Within r²SCAN linear response, Monte Carlo, rhombohedral KTiTe2 (space group R3m, rhombohedral) is found to have an AFM transition temperature T_N from linear-response J_ij of 221 K.
Within r²SCAN linear response, Monte Carlo, tetragonal K2RhF4 (space group I4/mmm, tetragonal) is found to have an AFM transition temperature T_N from linear-response J_ij of 50 K.
tetragonal CsMoF4 (space group P4/mmm, tetragonal) was studied in r²SCAN linear response, Monte Carlo, where its AFM transition temperature T_N from linear-response J_ij equals 161 K.
Within r²SCAN linear response, Monte Carlo, tetragonal K2NiMnCl6 (space group P4/m, tetragonal) (transition: Néel) is found to have an AFM transition temperature T_N from linear-response J_ij of 264 K.
Within r²SCAN linear response, Monte Carlo, (H3O)CoBr3 (space group R3c) (transition: Néel) is found to have an AFM transition temperature T_N from linear-response J_ij of 228 K.
tetragonal Mn2Pt5Zn (space group P4/mmm, tetragonal) (transition: Néel) was studied in PBE linear response, Monte Carlo, where its AFM transition temperature T_N from linear-response J_ij equals 568 K.
Within r²SCAN linear response, Monte Carlo, FeGaAs2 (space group I-42d) is found to have an AFM transition temperature T_N from linear-response J_ij of 612 K.